formula  symmetry  system  method  remark  result
Ba2CaWO6  Fm-3m, No. 225  hole carriers  r2SCAN+SOC  -  peak τ-scaled power factor σS²/τ at room temperature 34 ×10¹⁰ W/(m K² s); peak τ-scaled power factor σS²/τ at 600 K 55 ×10¹⁰ W/(m K² s); peak τ-scaled power factor σS²/τ at 900 K 62 ×10¹⁰ W/(m K² s)
Hg2GeSe4  I-4  holes  HSE06+SOC  -  peak τ-scaled power factor σS²/τ at room temperature 9.7 ×10¹⁰ W/(m K² s); peak τ-scaled power factor σS²/τ at 600 K 32 ×10¹⁰ W/(m K² s); peak τ-scaled power factor σS²/τ at 900 K 55 ×10¹⁰ W/(m K² s)
Bi3InO7  C222_1, No. 20  hole carriers  r2SCAN+SOC  The undoped crystal's own electrons and holes change the coefficient by 10 μV/K or more up to 10¹⁹ per cm³ at 300 K, up to 10²⁰ at 600 K and up to 10²¹ at 900 K, and the second set's often at heavier doping and lower temperature too. Those values, of which some even have their sign reversed, hang on the gap, and on giving electrons and holes the same relaxation time. r2SCAN usually makes a gap too narrow. HSE06 gives these bands a gap of 0.39 eV  peak τ-scaled power factor σS²/τ at room temperature 27 ×10¹⁰ W/(m K² s); peak τ-scaled power factor σS²/τ at 600 K 32 ×10¹⁰ W/(m K² s); peak τ-scaled power factor σS²/τ at 900 K 22 ×10¹⁰ W/(m K² s)
Zn2Sn2Sb3As  C2  electrons  r2SCAN+SOC  The undoped crystal's own electrons and holes change the coefficient by 10 μV/K or more up to 10¹⁸ per cm³ at 300 K, up to 10¹⁹ at 600 K and up to 10¹⁹ at 900 K, and the second set's often at heavier doping and lower temperature too. Those values hang on the gap, and on giving electrons and holes the same relaxation time. r2SCAN usually makes a gap too narrow. HSE06 gives these bands a gap of 0.35 eV  peak thermoelectric power factor per relaxation time at room temperature for a thermopower magnitude of 100 μV/K or more 3.7 ×10¹⁰ W/(m K² s); peak thermoelectric power factor per relaxation time at 600 K for a thermopower magnitude of 100 μV/K or more 14 ×10¹⁰ W/(m K² s)
ordered GeTe0.875Se0.125  R3m, No. 160  hole carriers  r2SCAN+SOC  The undoped crystal's own electrons and holes change the coefficient by 10 μV/K or more up to 10¹⁸ per cm³ at 600 K and up to 10¹⁹ at 900 K, and the second set's often at heavier doping and lower temperature too. Those values hang on the gap, and on giving electrons and holes the same relaxation time. r2SCAN usually makes a gap too narrow. HSE06 gives these bands a gap of 0.52 eV  peak τ-scaled power factor σS²/τ at room temperature 20 ×10¹⁰ W/(m K² s); peak τ-scaled power factor σS²/τ at 600 K 53 ×10¹⁰ W/(m K² s); peak τ-scaled power factor σS²/τ at 900 K 81 ×10¹⁰ W/(m K² s)
Ag2SnSiTe4  Fmm2  holes  r2SCAN+SOC  The undoped crystal's own electrons and holes change the coefficient by 10 μV/K or more up to 10¹⁸ per cm³ at 600 K and up to 10¹⁹ at 900 K, and the second set's often at heavier doping and lower temperature too. Those values, of which some even have their sign reversed, hang on the gap, and on giving electrons and holes the same relaxation time. r2SCAN usually makes a gap too narrow. HSE06 gives these bands a gap of 0.70 eV  peak τ-scaled power factor σS²/τ at room temperature 14 ×10¹⁰ W/(m K² s); peak τ-scaled power factor σS²/τ at 600 K 39 ×10¹⁰ W/(m K² s); peak τ-scaled power factor σS²/τ at 900 K 60 ×10¹⁰ W/(m K² s)
LaYO3  Ibca, No. 73  hole carriers  HSE06+SOC  The holes are so heavy that they may hop rather than move in bands, which the calculation assumes  peak τ-scaled power factor σS²/τ at room temperature 7.6 ×10¹⁰ W/(m K² s); peak τ-scaled power factor σS²/τ at 600 K 9.8 ×10¹⁰ W/(m K² s); peak τ-scaled power factor σS²/τ at 900 K 11 ×10¹⁰ W/(m K² s)
orthorhombic CdP2  -  n-type conduction  HSE06+SOC  -  peak τ-scaled power factor σS²/τ at room temperature 9.6 ×10¹⁰ W/(m K² s); peak τ-scaled power factor σS²/τ at 600 K 26 ×10¹⁰ W/(m K² s); peak τ-scaled power factor σS²/τ at 900 K 42 ×10¹⁰ W/(m K² s)
inverse perovskite Ba3GeO  Pnma, No. 62  n-type conduction  r2SCAN+SOC  The undoped crystal's own electrons and holes change the coefficient by 10 μV/K or more up to 10¹⁸ per cm³ at 600 K and up to 10¹⁹ at 900 K, and the second set's often at heavier doping and lower temperature too. Those values hang on the gap, and on giving electrons and holes the same relaxation time. r2SCAN usually makes a gap too narrow. HSE06 gives these bands a gap of 0.57 eV  peak τ-scaled power factor σS²/τ at room temperature 5.5 ×10¹⁰ W/(m K² s); peak τ-scaled power factor σS²/τ at 600 K 18 ×10¹⁰ W/(m K² s); peak τ-scaled power factor σS²/τ at 900 K 31 ×10¹⁰ W/(m K² s)
HfGe2F8  C2/m, No. 12  hole carriers  r2SCAN+SOC  -  peak τ-scaled power factor σS²/τ at room temperature 21 ×10¹⁰ W/(m K² s); peak τ-scaled power factor σS²/τ at 600 K 28 ×10¹⁰ W/(m K² s); peak τ-scaled power factor σS²/τ at 900 K 28 ×10¹⁰ W/(m K² s)
BaIn2  Imma, No. 74  n-type conduction  r2SCAN+SOC  The undoped crystal's own electrons and holes change the coefficient by 10 μV/K or more up to 10²⁰ per cm³ at 300 K, up to 10²¹ at 600 K and up to 10²¹ at 900 K, and the second set's often at heavier doping and lower temperature too. Those values, of which some even have their sign reversed, hang on the overlap, and on giving electrons and holes the same relaxation time. r2SCAN can close a real gap. HSE06 gives these bands no gap  peak τ-scaled power factor σS²/τ at room temperature 0.068 ×10¹⁰ W/(m K² s); peak τ-scaled power factor σS²/τ at 600 K 1.2 ×10¹⁰ W/(m K² s); peak τ-scaled power factor σS²/τ at 900 K 2.9 ×10¹⁰ W/(m K² s)
As2Se2S  C2/m, No. 12  hole carriers  HSE06+SOC  -  peak τ-scaled power factor σS²/τ at room temperature 14 ×10¹⁰ W/(m K² s); peak τ-scaled power factor σS²/τ at 600 K 30 ×10¹⁰ W/(m K² s); peak τ-scaled power factor σS²/τ at 900 K 37 ×10¹⁰ W/(m K² s)
RbKS  Pnma, No. 62  n-type conduction  r2SCAN+SOC  -  peak τ-scaled power factor σS²/τ at 600 K 6.5 ×10¹⁰ W/(m K² s); peak τ-scaled power factor σS²/τ at 900 K 12 ×10¹⁰ W/(m K² s)
Pb2Bi2Se5  P-3m1  holes  HSE06+SOC  -  peak τ-scaled power factor σS²/τ at room temperature 24 ×10¹⁰ W/(m K² s)
2H-SnS2  P-3m1  holes  HSE06+SOC  -  peak τ-scaled power factor σS²/τ at room temperature 38 ×10¹⁰ W/(m K² s); peak τ-scaled power factor σS²/τ at 600 K 92 ×10¹⁰ W/(m K² s); peak τ-scaled power factor σS²/τ at 900 K 130 ×10¹⁰ W/(m K² s)
SrH2  P63/mmc  holes  r2SCAN+SOC  -  peak τ-scaled power factor σS²/τ at room temperature 4.9 ×10¹⁰ W/(m K² s); peak τ-scaled power factor σS²/τ at 600 K 12 ×10¹⁰ W/(m K² s); peak τ-scaled power factor σS²/τ at 900 K 20 ×10¹⁰ W/(m K² s)
TiAsTe  Immm, No. 71  n-type conduction  r2SCAN+SOC  The undoped crystal's own electrons and holes change the coefficient by 10 μV/K or more up to 10²⁰ per cm³ at 300 K, up to 10²¹ at 600 K and up to 10²¹ at 900 K, and the second set's often at heavier doping and lower temperature too. Those values, of which some even have their sign reversed, hang on the overlap, and on giving electrons and holes the same relaxation time. r2SCAN can close a real gap. HSE06 gives these bands no gap  peak τ-scaled power factor σS²/τ at room temperature 14 ×10¹⁰ W/(m K² s); peak τ-scaled power factor σS²/τ at 600 K 30 ×10¹⁰ W/(m K² s); peak τ-scaled power factor σS²/τ at 900 K 37 ×10¹⁰ W/(m K² s)
CaAl2Si2  P-3m1, No. 164  hole carriers  HSE06+SOC  -  peak τ-scaled power factor σS²/τ at room temperature 7.7 ×10¹⁰ W/(m K² s); peak τ-scaled power factor σS²/τ at 600 K 20 ×10¹⁰ W/(m K² s); peak τ-scaled power factor σS²/τ at 900 K 32 ×10¹⁰ W/(m K² s)
LaNbO3(TeO3)  P-1, No. 2  n-type conduction  r2SCAN+SOC  The electrons are so heavy that they may hop rather than move in bands, which the calculation assumes  peak τ-scaled power factor σS²/τ at room temperature 5.8 ×10¹⁰ W/(m K² s); peak τ-scaled power factor σS²/τ at 600 K 5.9 ×10¹⁰ W/(m K² s); peak τ-scaled power factor σS²/τ at 900 K 6.4 ×10¹⁰ W/(m K² s)
AgCdGaTe3  Cm, No. 8  hole carriers  HSE06+SOC  -  peak τ-scaled power factor σS²/τ at room temperature 5.6 ×10¹⁰ W/(m K² s); peak τ-scaled power factor σS²/τ at 600 K 16 ×10¹⁰ W/(m K² s); peak τ-scaled power factor σS²/τ at 900 K 27 ×10¹⁰ W/(m K² s)
Sr(OH)I  Pnma, No. 62  n-type conduction  r2SCAN+SOC  -  peak thermoelectric power factor per relaxation time at room temperature for a thermopower magnitude of 100 μV/K or more 2.3 ×10¹⁰ W/(m K² s); peak thermoelectric power factor per relaxation time at 600 K for a thermopower magnitude of 100 μV/K or more 6.4 ×10¹⁰ W/(m K² s); peak thermoelectric power factor per relaxation time at 900 K for a thermopower magnitude of 100 μV/K or more 28 ×10¹⁰ W/(m K² s)
BiGeTe3  P-31m, No. 162  hole carriers  HSE06+SOC  -  peak τ-scaled power factor σS²/τ at room temperature 6.6 ×10¹⁰ W/(m K² s); peak τ-scaled power factor σS²/τ at 600 K 20 ×10¹⁰ W/(m K² s); peak τ-scaled power factor σS²/τ at 900 K 38 ×10¹⁰ W/(m K² s)
Zr3O3N2  Cmcm, No. 63  n-type conduction  HSE06+SOC  -  peak τ-scaled power factor σS²/τ at room temperature 11 ×10¹⁰ W/(m K² s); peak τ-scaled power factor σS²/τ at 600 K 28 ×10¹⁰ W/(m K² s); peak τ-scaled power factor σS²/τ at 900 K 43 ×10¹⁰ W/(m K² s)
CaZrGeO5  P-1, No. 2  hole carriers  r2SCAN+SOC  -  peak τ-scaled power factor σS²/τ at room temperature 30 ×10¹⁰ W/(m K² s); peak τ-scaled power factor σS²/τ at 600 K 34 ×10¹⁰ W/(m K² s); peak τ-scaled power factor σS²/τ at 900 K 33 ×10¹⁰ W/(m K² s)
NiPd3S4  P42/m  electrons  r2SCAN+SOC  The undoped crystal's own electrons and holes change the coefficient by 10 μV/K or more up to 10¹⁸ per cm³ at 300 K, up to 10¹⁹ at 600 K and up to 10²⁰ at 900 K, and the second set's often at heavier doping and lower temperature too. Those values hang on the gap, and on giving electrons and holes the same relaxation time. r2SCAN usually makes a gap too narrow. HSE06 gives these bands a gap of 1.06 eV  peak thermoelectric power factor per relaxation time at room temperature for a thermopower magnitude of 100 μV/K or more 3.6 ×10¹⁰ W/(m K² s); peak thermoelectric power factor per relaxation time at 600 K for a thermopower magnitude of 100 μV/K or more 12 ×10¹⁰ W/(m K² s)
Sr2TeF2  I4/mmm  holes  r2SCAN+SOC  -  peak τ-scaled power factor σS²/τ at room temperature 48 ×10¹⁰ W/(m K² s); peak τ-scaled power factor σS²/τ at 600 K 95 ×10¹⁰ W/(m K² s); peak τ-scaled power factor σS²/τ at 900 K 120 ×10¹⁰ W/(m K² s)
ordered Hg0.25Cd0.75Te  P-4m2, No. 115  hole carriers  r2SCAN+SOC  The undoped crystal's own electrons and holes change the coefficient by 10 μV/K or more up to 10¹⁸ per cm³ at 600 K and up to 10¹⁹ at 900 K, and the second set's often at heavier doping and lower temperature too. Those values, of which some even have their sign reversed, hang on the gap, and on giving electrons and holes the same relaxation time. r2SCAN usually makes a gap too narrow. HSE06 gives these bands a gap of 0.84 eV  peak τ-scaled power factor σS²/τ at room temperature 5.3 ×10¹⁰ W/(m K² s); peak τ-scaled power factor σS²/τ at 600 K 13 ×10¹⁰ W/(m K² s); peak τ-scaled power factor σS²/τ at 900 K 22 ×10¹⁰ W/(m K² s)
TiSnO4  I4_1md, No. 109  n-type conduction  HSE06+SOC  -  peak τ-scaled power factor σS²/τ at room temperature 4.6 ×10¹⁰ W/(m K² s); peak τ-scaled power factor σS²/τ at 600 K 13 ×10¹⁰ W/(m K² s); peak τ-scaled power factor σS²/τ at 900 K 22 ×10¹⁰ W/(m K² s)
Ca2Bi  I4/mmm, No. 139  hole carriers  HSE06+SOC  -  peak τ-scaled power factor σS²/τ at room temperature 12 ×10¹⁰ W/(m K² s); peak τ-scaled power factor σS²/τ at 600 K 22 ×10¹⁰ W/(m K² s); peak τ-scaled power factor σS²/τ at 900 K 22 ×10¹⁰ W/(m K² s)
Tl2HgSnSe4  I-42m, No. 121  hole carriers  HSE06+SOC  -  peak τ-scaled power factor σS²/τ at room temperature 3.4 ×10¹⁰ W/(m K² s); peak τ-scaled power factor σS²/τ at 600 K 8.5 ×10¹⁰ W/(m K² s); peak τ-scaled power factor σS²/τ at 900 K 14 ×10¹⁰ W/(m K² s)
AgVF6  P4_2/mcm, No. 132  n-type conduction  HSE06+SOC  The electrons are so heavy that they may hop rather than move in bands, which the calculation assumes  peak τ-scaled power factor σS²/τ at room temperature 5.8 ×10¹⁰ W/(m K² s); peak τ-scaled power factor σS²/τ at 600 K 4.4 ×10¹⁰ W/(m K² s); peak τ-scaled power factor σS²/τ at 900 K 3.4 ×10¹⁰ W/(m K² s)
Ag2HgSiSe4  I-42m  holes  HSE06+SOC  -  peak τ-scaled power factor σS²/τ at room temperature 14 ×10¹⁰ W/(m K² s); peak τ-scaled power factor σS²/τ at 600 K 39 ×10¹⁰ W/(m K² s); peak τ-scaled power factor σS²/τ at 900 K 59 ×10¹⁰ W/(m K² s)